MgAg2Ga4 (Imm2) by DFT-r2SCAN -> unscreened Drude ħω_p 8.34 eV, minimum Drude plasma frequency over polarization directions 6.86 eV, energy of the lowest plasmon mode 12.38 eV, −ε<sub>1</sub>/ε<sub>2</sub> at 633 nm 1.4, solar energy absorption of an opaque layer 17 %, visible light transmission (VLT) through a 10 nm film 20 %
InGaZnO4 (P2/m), Sn on Ga's site next to W on In's site, an ordered alloy by PBE0 (remark: Sn_Ga–W_In(+3) can rearrange into a lower defect; Sn_Ga–W_In(+2) can rearrange into a lower defect) -> (2+/3+) thermodynamic transition level above the valence band edge 2.70 eV
hexagonal Sc<sub>6</sub>NiSb<sub>2</sub> (P-62m) by DFT-r2SCAN -> CIE L* 70, CIELAB red-green coordinate a* -1, CIE 1976 b* coordinate -1, CIELAB chroma C* 1
Cs5SbSe4Br2 (Amm2) by r2SCAN+rVV10 -> ⟨q<sub>Bader</sub>⟩(Cs) 0.81 e, ⟨q<sub>Bader</sub>⟩(Sb) 1.25 e, ⟨q<sub>Bader</sub>⟩(Se) -0.91 e, ⟨q<sub>Bader</sub>⟩(Br) -0.84 e
cubic BAs (F-43m), copper interstitial, in the growth environment that most promotes this defect by r2SCAN with HSE06 band edges -> formation energy for E<sub>F</sub> in the middle of the band gap 3.78 eV
NaFe4Sb12 (P2/m) by DFT-r2SCAN -> mass per unit volume 6.79 g/cc, decomposition energy ΔE<sub>d</sub> (compound minus competing phases) 202 meV atom⁻¹, energy of cohesion 2.81 eV/atom, electronic DOS g(E<sub>F</sub>) 0.49 per eV per atom
trigonal Pt<sub>2</sub>Si (P31m), cobalt incorporated on the platinum sublattice (4-fold site), 1 out of 18 by r2SCAN-L -> N(E) within ~0.4 eV of E<sub>F</sub> 0.315 states/eV per atom
rhombohedral BaSrNF (R3m) by DFT-r2SCAN -> pressure derivative of the highest mode frequency 7.0 cm-1/GPa, Gruneisen parameter of the highest phonon mode 0.81, γ<sub>min</sub> for phonon modes with ω ≥ 50 cm-1 0.81, bulk modulus of elasticity 51 GPa
tetragonal SrIrBe (P4/nmm) by vdW-DF3-opt2 -> magnetic moment per atom 0.00 Bohr magnetons per atom
tetragonal AgPN<sub>2</sub> (I-42d), p-type conduction by r2SCAN + spin-orbit coupling -> (S²σ/τ)_max at T = 300 K 19 ×10¹⁰ W/(m K² s), (S²σ/τ)_max at T = 600 K 45 ×10¹⁰ W/(m K² s), (S²σ/τ)_max at T = 900 K 57 ×10¹⁰ W/(m K² s)
triclinic Ca<sub>4</sub>TiN<sub>4</sub> (P-1) by DFT-r2SCAN -> elastic stiffness constant C<sub>11</sub> 177 GPa, elastic stiffness constant C<sub>12</sub> 64.6 GPa, elastic stiffness constant C<sub>13</sub> 59.6 GPa, elastic stiffness constant C<sub>22</sub> 176 GPa, elastic stiffness constant C<sub>23</sub> 65.6 GPa, elastic stiffness constant C<sub>33</sub> 150 GPa
monoclinic CsZnInCl<sub>4</sub> (P2<sub>1</sub>/m) by r2SCAN+rVV10 -> B<sub>0</sub> 17 GPa
monoclinic HfO<sub>2</sub>, calcium incorporated on the hafnium sublattice neighboring magnesium incorporated on the hafnium sublattice by DFT-HSE06 (remark: Ca_Hf–Mg_Hf(-4) may not be converged) -> metastable (4-/3-) thermodynamic transition level above the valence band edge 1.94 eV, metastable (4-/3-) thermodynamic transition level below the conduction band edge 3.75 eV
GaAl4Sb5 (Imm2) by a search for surface states (r2SCAN+rVV10) (remark: may differ on a face or cut of like energy) -> calculated surface E<sub>g</sub> with a semi-local functional 0.79 eV
rhombohedral Mn<sub>3</sub>PtO<sub>8</sub> (R-3m) by r2SCAN+U+rVV10 -> specific isochoric heat capacity c<sub>v</sub> at T = 298 K 0.423 kJ/(kg K)
monoclinic AgFeF<sub>5</sub> (C2/c) by r2SCAN+U shifted to the HSE06 gap -> refractive index n for 589 nm light polarised at 42° to the c axis 1.56, index of refraction at 16° to the a-axis for a wavelength of 589 nm 1.77, real part of the refractive index for E ∥ b at 589 nm 1.97
Sn2Si4C3Ge3 (Pmm2) by DFT-r2SCAN -> volume 17.2 Å³/atom
HfTaZrSi6 (P2) by DFT-HSE06 -> volume 15.5 Å³/atom
Sr5CaBi4 (C2/m) by r2SCAN+rVV10 -> modulus of rigidity 11.9 GPa, Young's modulus 31.2 GPa, Poisson's ratio 0.31, mass per unit volume 5.50 g/cc, hydrostatic bulk modulus 24.3 GPa, Ranganathan–Ostoja-Starzewski anisotropy index 3.6
monoclinic Sr<sub>2</sub>ScUS<sub>6</sub> (P2<sub>1</sub>/c) by DFT-r2SCAN -> m<sub>e</sub>*[001] 2.0 m_0, m<sub>e</sub>*[010] 3.3 m_0, effective mass of electrons normal to the (100) plane 46 m_0
monoclinic SrGeV<sub>2</sub>O<sub>8</sub> (C2/m) by DFT-PBEsol -> transverse sound velocity v<sub>t</sub> of the polycrystalline aggregate 3.091 km s⁻¹, Debye temperature (elastic) 426.8 K
MnGaGe (I4/mmm) by DFT-r2SCAN -> average atomic basin volume of manganese from Bader analysis 11.9 Å^3, average atomic basin volume of gallium from Bader analysis 15.9 Å^3, average atomic basin volume of germanium from Bader analysis 19.7 Å^3
monoclinic ZrCl<sub>4</sub> (P2/c) by r2SCAN + spin-orbit coupling -> r2SCAN gap with SOC 3.92 eV
triclinic C<sub>20</sub>H<sub>16</sub>N<sub>4</sub>O<sub>16</sub>Pr<sub>2</sub> (P-1) by r2SCAN+rVV10 -> elastic stiffness constant C<sub>11</sub> 80.8 GPa, elastic stiffness constant C<sub>12</sub> 31.6 GPa, elastic stiffness constant C<sub>13</sub> 34.3 GPa, elastic stiffness constant C<sub>22</sub> 40.7 GPa, elastic stiffness constant C<sub>23</sub> 30.8 GPa, elastic stiffness constant C<sub>33</sub> 77.7 GPa